Simulation summary

Crystal; Space group; Case; Method; Remark; Result
Cu2SiSe3; Cc; N substituting for Se (NSe), position 4a, x/a = 0.39, y/b = 0.08, z/c = 0.14; HSE; -; "acceptor ionization energy (-1/0) 0.05 eV; E_c − ε(-1/0) 1.35 eV"
SnBeAg2Se4; I-4; n-type carriers; HSE06 with spin–orbit coupling; -; "peak τ-scaled power factor σS²/τ at 300 K under the constraint abs(S) ≥ 100 μV K⁻¹ 1.5 ×10¹⁰ W/(m K² s); peak τ-scaled power factor σS²/τ at 600 K under the constraint abs(S) ≥ 100 μV K⁻¹ 4.1 ×10¹⁰ W/(m K² s); peak τ-scaled power factor σS²/τ at 900 K under the constraint abs(S) ≥ 100 μV K⁻¹ 14 ×10¹⁰ W/(m K² s)"
NbTa2O7F; Cmmm; (100) face, 2 O termination above Ta2NbO3F; r²SCAN; -; surface energy 0.62 J/m^2
IrNdGe; Pnma; -; r²SCAN; -; bulk modulus K 130 GPa
Np3YK4O12; C2/m; 237Np Mössbauer spectroscopy; r²SCAN; -; ⟨δ⟩ relative to NpAl2 -53 mm/s
K3PuO4(OH)2·2H2O; P21/c; -; r2SCAN+U; -; "per-atom electron population of the occupied O(2p) states 4.8; centre of gravity of the occupied O 2p states with respect to the top of the valence band -2.39 eV; per-atom electron population of the occupied H(1s) states 0.4; centre of gravity of the occupied H 1s states with respect to the top of the valence band -6.45 eV"
HfU2K3S6; C2/m; -; r²SCAN; -; "average K Bader charge 0.79 e; average U Bader charge 1.87 e; average Hf Bader charge 2.10 e; average S Bader charge -1.37 e"
TbPdSn; Pnma; -; r²SCAN; -; "ħω_p (intraband, unscreened) 3.75 eV; minimum Drude plasma frequency over polarization directions 3.48 eV; lowest-energy plasmon 13.75 eV; absorptance averaged over the solar spectrum in the opaque limit 50 %; daylight transmittance of a 10 nm film 37 %; hyperbolic spectral bandwidth Δ(ħω) 0.00 eV"
NbTlOBr4; C2; +1.6% biaxial (010) strain at constant perpendicular cell length; r2SCAN+rVV10; doubtful: the k-points may have missed a band edge, or a crossing of bands; average electron effective mass 0.93 m_0
MnSc2S4; C2/m; -; r²SCAN; without LO-TO splitting; highest-frequency Γ mode without LO–TO splitting 352 cm^-1
ordered Na0.75Li0.25CdAlP2; P1; start: r²SCAN; GW (G0W0@r2SCAN); -; calculated band gap E_g 2.50 eV
ordered RbLiTe0.5Se0.5; Imma; -; r²SCAN; -; formation enthalpy -1.31 eV atom⁻¹
La2Si4CN6; Pnma; electrons; HSE06 with spin–orbit coupling; -; "300 K Seebeck coefficient when doped to 1e+18 carriers per cubic centimeter -541 uV/K; 300 K Seebeck coefficient when doped to 1e+19 carriers per cubic centimeter -344 uV/K; 300 K Seebeck coefficient when doped to 1e+20 carriers per cubic centimeter -162 uV/K; 300 K Seebeck coefficient when doped to 1e+21 carriers per cubic centimeter -41 uV/K"
C5H8NO3PS; P21/c; -; HSE06+D3(BJ); without LO-TO splitting; highest-frequency Γ mode without LO–TO splitting 3248 cm^-1
Hg2Pb3S5; I4/mmm; -; TASK; -; directionally averaged hole effective mass (harmonic mean) 0.488 m_0
Ca2Al2Sn2O9; Pbcn; Li on Ca's site; r2SCAN with HSE06 band edges; further charges may be stable; "zero-phonon transition energy for electron capture by the q = 0 defect 3.17 eV; relaxation energy for electron capture in charge state 0 1.22 eV; avg. phonon energy (e⁻ capture at q = 0) 64 meV; lower limit on the Huang–Rhys factor for electron capture by a center of charge 0 18.9; classical barrier height E_b for radiationless electron capture at defect charge 0 0.78 eV; luminescence peak if a centre of charge 0 captures an electron radiatively 1.95 eV"
ZnSr2O3; C2/c; -; r²SCAN; -; "Fröhlich-model mass m* of valence-band holes 3.0 m_0; Fröhlich effective mass for electrons 0.38 m_0"
BSiPN4; R3; -; PBEsol+D3; -; volume per atom 11.9 A^3/atom
Cs4ReO5; I4; -; r2SCAN+rVV10; -; average electron effective mass 5.50 m_0
CuLaSr; Pmma; -; r²SCAN; -; "average Sr Bader charge 0.65 e; average La Bader charge 0.61 e; average Cu Bader charge -1.26 e"
Cu2AuPd; R3m; -; r²SCAN; -; "electronic DOS in a window of about ±0.2 eV centered on the Fermi energy 0.368 states/eV per atom; mean magnitude of the group velocity on the Fermi surface 7.986 10⁵ m/s"
GaFe15Ge4; P4/mmm; -; r²SCAN; metallic, and in good metals electrons carry most of the heat; "Pugh's ductility index (B/G) 2.29; speed of longitudinal sound waves 5.66 km s⁻¹; shear wave velocity 2.97 km s⁻¹; average acoustic velocity 3.32 km s⁻¹; Debye temperature 430 K; minimum lattice thermal conductivity 1.2 W/m·K"
ScMn6Sn2Ge4; P6/mmm; 119Sn Mössbauer spectrum; r²SCAN; -; "δ(Sn) relative to CaSnO3 or SnO2 1.87 mm/s; quadrupolar splitting for Sn 1.94 mm/s; Sn-site V_zz -23.4 ×10²¹ V/m²; Sn quadrupolar asymmetry parameter η_Q 0.00"
AgPuTiS4; Imma; -; r²SCAN; -; formation enthalpy -1.43 eV atom⁻¹
ZnCaO2; Pnma; -; r²SCAN; -; formation enthalpy -2.39 eV atom⁻¹
PuAuBi2O8; P-1; -; r2SCAN+U; -; "calculated smallest valence-to-conduction band separation at the same k-point 1.35 eV; calculated energy gap including spin-orbit interaction 1.02 eV"
hexagonal FeGe; P6/mmm; -; r²SCAN; -; density of states at the Fermi level 0.64 per eV per atom
Sr2BiGaO6; I4/m; -; r²SCAN; -; formation enthalpy -2.18 eV atom⁻¹
PdTe2Se3; Pm; -; HSE; -; formation enthalpy -0.14 eV atom⁻¹
GeAsS; Pnna; -; r2SCAN+rVV10 and r2SCAN; -; "conduction-band Fröhlich electron–phonon coupling constant 0.474; polaron binding energy for electrons 12 meV; effective mass of the electron polaron 0.50 m_0; hole–LO-phonon Fröhlich coupling α_h 0.578; hole polaron binding energy 14 meV; m* (hole polaron) 0.81 m_0"
Cs2Rb3KCl6; C2/m; -; r2SCAN+rVV10; -; "energy above hull (E_hull) 28 meV atom⁻¹; energy of cohesion 3.34 eV atom⁻¹; ρ 2.94 g/cc"
CrIn2TeO8; Cmmm; (010) face, t_film = 10.3 Å; HSE; -; calculated band gap E_g 1.53 eV